Computed values

Formula; Space group; Functional; Remark; Result
trigonal Cl6IrNiRb; P312; r2SCAN+U+rVV10; -; unit cell volume (9 atoms) 240.6 Å³
trigonal C2N2NiZn; P3m1; DFT-r2SCAN; -; "unit cell volume (Z = 1) 69.06 Å³; volume per atom 11.51 Å³"
tetragonal AgBr5ClCs2Si; I4mm; DFT-HSE06; doubtful: this method may have relaxed the cell to another structure than the given one; "cell volume V (Z = 2) 646.8 Å³; volume per atom 32.34 Å³"
monoclinic In2Pd4Sb2Ti3Zr; C2; DFT-PBEsol; -; "volume of the conventional unit cell 472.1 Å³; number of formula units Z 2"
tetragonal Br5ClPtTl2; I4mm; DFT (LDA); -; unit cell volume (Z = 2) 479.5 Å³
MgCuAl; Cmcm; GAM; doubtful: it relaxed to a cell whose proportions differ from the given one's by over 8%; volume of the conventional unit cell (Z = 4) 192.1 Å³
orthorhombic AlAs2Cs6Li5Se2Te2; Pccm; r2SCAN+rVV10; -; "unit cell volume 1095 Å³; number of formula units Z 2"
Cd2Ga8Sb8TeS; Pm; SG4; -; "unit cell volume 570.2 Å³; number of formula units Z 1"
triclinic CuFeLaO6; P1; r2SCAN+U; -; unit-cell volume (Z = 1) 124.6 Å³
alpha-quartz GeO2; P3_221; rigid-ion Morse (force field); -; unit cell volume (9 atoms) 149.6 Å³
monoclinic AlN3ScY; C2/m; PET-MAD-S 1.6 (machine-learned potential); -; "cell volume 279.0 Å³; number of atoms in the cell 24"
tetragonal Ba2CoKN; P4/mmm; DFT-HSE06; -; "conventional cell volume 135.6 Å³; number of atoms in the cell 5; volume per atom 27.13 Å³"